First-principles data

[DD-RSH-CAM] Ba3CaSi2 in Ibam, No. 72, lanthanum on the barium site (La_Ba), site 4a at 0 0 0.25 (remark: further charges may be stable): (0/+) donor level above the valence band = 0.23 eV, (0/+) donor level below the conduction band = 0.00 eV
[DFT (r2SCAN)] RuB2/Ga2AsSb(110) metal-semiconductor junction: interfacial energy γ = 1.18 J m-2
[DFT (r2SCAN)] Cu5PS4Cl2 in Amm2, No. 38: energy above the convex hull = 46 meV/atom, cohesive energy of the solid = 3.51 eV/atom, ρ_calc = 4.44 g/cm³
[DD-r2SCANH] C7H8Se in P21, at 0.5 GPa: calculated E_g^dir = 5.580 eV